DFT results

r2SCAN run on In₂CuAsSe₂ in I4̄m2, #119 finished: volume = 25.9 Å³ per atom
HSE03 run on HfTiZn4 in Pmmm finished: volume = 16.2 Å³ per atom